WRu$_2$Be (space group No. 225); r2SCAN; permittivity at 633 nm (ε1): 33; permittivity at 633 nm (ε2): 25
MnZnF$_4$ (space group No. 2); HSE06 (remark: not the ground state); volume: 12.3 Å³/atom
Ti(10$\bar{1}$1) on an YP(100) substrate; r2SCAN+rVV10; work of separation: 2.66 J/m²; shortest distance across: 2.51 Å; contact potential: -0.10 eV
SrBiTeO$_6$ (space group No. 163); r2SCAN; elastic constant (C11): 181 GPa; elastic constant (C12): 106 GPa; elastic constant (C13): 49.6 GPa; elastic constant (C33): 79.6 GPa; elastic constant (C44): 38.7 GPa; elastic constant (C15): 11.1 GPa